OsO2 contact on β-Ga2O3(100)
functional: r²SCAN with HSE06 band edges
remark: this method failed its lab check
n-type Schottky barrier: 2.70 eV
p-type Schottky barrier: 1.49 eV

Co7 Ga16 Ti6 (I4/mmm, #139)
functional: r²SCAN
calculated band gap: 0.00 eV